HSE06 predicts that In₂Cu₃Pd₂ (space group C2/m) has a cell volume of 216.1 Å³, a number of formula units Z of 2 and a volume per atom of 15.44 Å³. r²SCAN predicts that Rh₂NbTi₃ (space group P4/mmm) has a cell volume (Z = 1) of 93.24 Å³. optPBE-vdW predicts that W₄Te₅S₃ (space group Cm) has a cell volume of 577.6 Å³, a number of formula units Z of 2 and a volume per atom of 24.07 Å³. PBEsol gives Mn6Co5Ge (space group Cmmm) a cell volume (Z = 2) of 276.3 Å³. PBEsol gives Cu₃MnTe₂Se₂ (space group Cmm2) a cell volume (Z = 2) of 354.8 Å³. PBEsol gives Co₄Ir₂V₃Ta (space group Pmc2₁) a cell volume of 246.7 Å³ and a number of atoms in the cell of 20. LDA gives Cu3Au-type Ir₃Ta a cell volume (4 atoms) of 57.37 Å³. PBE gives GaNb₇ (space group Im3̄m) a cell volume of 284.6 Å³ and a number of atoms in the cell of 16. PET-OMat-S (machine-learned potential) gives ZrCuLa₃S₇ (space group P6₃) a cell volume of 579.4 Å³ and a number of formula units Z of 2. r²SCAN predicts that Ga₄Nb₂Hf₃ (space group P6₃/mcm) has a cell volume (18 atoms) of 317.9 Å³. MACE-MPA-0 (machine-learned potential) gives NbLiO₂ (space group P6₃/mmc) a cell volume (8 atoms) of 81.23 Å³ and a volume per atom of 10.15 Å³. EAM (force field) predicts that L10 NiFe (space group P4/mmm) has a cell volume of 22.67 Å³ and a number of formula units Z of 1. r²SCAN gives CuLi₂I₃ (space group Cmc2₁) a cell volume of 742.8 Å³, a number of formula units Z of 4 and a volume per atom of 30.95 Å³. PBEsol predicts that RuPdIr2Ge4 (space group Pm) has a cell volume of 121.7 Å³, a number of formula units Z of 1 and a volume per atom of 15.22 Å³. MACE-MPA-0 (machine-learned potential) predicts that IrCaGe₂ (space group R3̄m) has a cell volume (hexagonal axes, Z = 3) of 242.5 Å³. HSE06 gives Cu2WSe4 (space group I-42m) a cell volume (Z = 2) of 375.3 Å³.